## monoclinic LiCrV2O7 [C2]
r2SCAN+U results
magnetic moment per atom: 0.27 μB per atom

## NiAs-type MgS
HSE06+D3 results
calculated Eg^dir: 5.11 eV
theoretical density: 2.79 g/cm³
observed: MgS (Fm-3m): density 2.68 g/cm³ (pycnometry)

## monoclinic Sr2Si3O8 [C2/m]
r2SCANh results
calculated E_gap: 5.31 eV

## Ag3SiP7 [P21/m], electrons
r2SCAN + spin-orbit coupling results
remark: The undoped crystal's own electrons and holes change the coefficient by 10 μV/K or more up to 10¹⁸ per cm³ at 600 K and up to 10¹⁹ at 900 K, and the second set's often at heavier doping and lower temperature too. Those values hang on the gap, and on giving electrons and holes the same relaxation time. r2SCAN usually makes a gap too narrow. HSE06 gives these bands a gap of 0.96 eV
thermoelectric power at 300 K and a carrier density of 1e+18 cm⁻³: -460 uV/K
thermoelectric power at 300 K and a carrier density of 1e+19 cm⁻³: -269 uV/K
thermoelectric power at 300 K and a carrier density of 1e+20 cm⁻³: -121 uV/K
thermoelectric power at 300 K and a carrier density of 1e+21 cm⁻³: -32 uV/K